Ti2CAs (P63/mmc) was studied in DFT-r2SCAN, where its atomic volume equals 13.3 A^3/atom.
Within DFT-r2SCAN, RuMoV2 (Fm-3m, cubic) is found to have an atomic volume of 13.8 A^3/atom.
Within DFT-r2SCAN, IrRhMnZr (F-43m, cubic) is found to have an atomic volume of 16.0 A^3/atom.
CdBiSbO6 (P312, trigonal) was studied in DFT-HSE06, where its atomic volume equals 13.5 A^3/atom.